Computed values

- NiAs-type MgS (P63/mmc): DFT-PBEsol cell volume (4 atoms) 69.90 Å³
- PaFeAsN (P4/nmm): DFT (r2SCAN) cell volume (Z = 2) 126.8 Å³, volume per atom 15.85 Å³
- Zr4CuGa (P4/mcc): PET-OMat-S (machine-learned potential) cell volume (12 atoms) 237.4 Å³
- TiTa2Ge2Si4 (C2): MACE-MPA-0 (machine-learned potential) cell volume 267.3 Å³, number of formula units Z 2, volume per atom 14.85 Å³
- CsCoTe2O8 (C2/m): PBE+U cell volume 505.0 Å³, number of formula units Z 2
- NdRu3B2 (P6/mmm): DFT (r2SCAN) cell volume (Z = 1) 80.46 Å³
- 6H-silicon carbide: GFN1-xTB (tight binding) cell volume 135.4 Å³, number of formula units Z 6
- HfMoSi (P-62m): DFT (r2SCAN) cell volume (9 atoms) 148.0 Å³, volume per atom 16.44 Å³
- MnFe2Zn4 (R-3m): DFT-PBEsol cell volume (hexagonal axes) 258.1 Å³, number of formula units Z 3
- Hf2Ta3MoC6 (P-3m1): DFT-PBEsol cell volume (12 atoms) 134.2 Å³, volume per atom 11.19 Å³
- BaIr2In9 (P6/mmm): DFT-PBEsol cell volume 291.4 Å³, number of formula units Z 1
- Cd3ZnO4 (Pmn2_1): r2SCAN+rVV10 cell volume 403.5 Å³, number of formula units Z 4
- C10H6S2 (P-1): rVV10 cell volume (Z = 2) 399.5 Å³
- Y4Pd3Si (Pmm2): DFT (r2SCAN) cell volume 180.2 Å³, number of atoms in the cell 8, volume per atom 22.52 Å³
- InGaNAs (R3m): MACE-MPA-0 (machine-learned potential) cell volume (hexagonal axes) 233.9 Å³, number of atoms in the cell 12, volume per atom 19.49 Å³
- TaRhAu (Imm2): DFT (r2SCAN) cell volume (Z = 2) 97.14 Å³, volume per atom 16.19 Å³
- In2SnBr2I2 (C2/m): DFT (r2SCAN) cell volume 533.8 Å³, number of formula units Z 2
- LaRu3Ge2 (P6/mmm): DFT (r2SCAN) cell volume 105.8 Å³, number of atoms in the cell 6
- Co5O8 (R-3m): r2SCAN+U cell volume (hexagonal axes) 386.9 Å³, number of atoms in the cell 39
- AuGa5 (C2/m): DFT (r2SCAN) cell volume (Z = 4) 436.3 Å³
- Ti3Mo2Ni (P4/mmm): hybrid DFT (HSE06) cell volume 89.29 Å³, number of formula units Z 1
- MgCdSnGeO6 (R3): MACE-MPA-0 (machine-learned potential) cell volume (hexagonal axes) 339.7 Å³, number of formula units Z 3, volume per atom 11.32 Å³
- KSm2Sb3Se8 (Pnma): r2SCAN+rVV10 cell volume 1519 Å³, number of formula units Z 4
- KAg2TaSe4 (Ama2): r2SCAN+rVV10 cell volume (Z = 4) 932.5 Å³, volume per atom 29.14 Å³
- Cd4Te3S (Cm): DFT-PBEsol cell volume 506.9 Å³, number of formula units Z 2, volume per atom 31.68 Å³
- GaAl2F9 (P4/mmm): DFT-PBE cell volume (12 atoms) 152.8 Å³
- CdPtF6 (R-3): DFT-PBEsol cell volume (hexagonal axes, Z = 3) 332.6 Å³
- Pb3HgBr6 (C2/m): r2SCAN+rVV10 cell volume 1252 Å³, number of formula units Z 4
- K4SrU3O12 (Im-3m): DFT (r2SCAN) cell volume 659.2 Å³, number of formula units Z 2
- SnPbSi6 (P-42m): DFT-PBE cell volume (8 atoms) 194.8 Å³
- Zr2AlN (C2/m): DFT-PBEsol cell volume (Z = 2) 128.8 Å³
- Mg2Rh3In (P4/mmm): DFT (r2SCAN) cell volume 91.96 Å³, number of atoms in the cell 6